formula  symmetry  method  result
InGa2AlS6  R3  SevenNet-0 (machine-learned potential)  volume of the conventional unit cell (hexagonal axes, 30 atoms) 581.5 Å³
La5Bi4Te  Immm  r²SCAN+rVV10  volume of the conventional unit cell (Z = 2) 716.4 Å³; volume per atom 35.82 Å³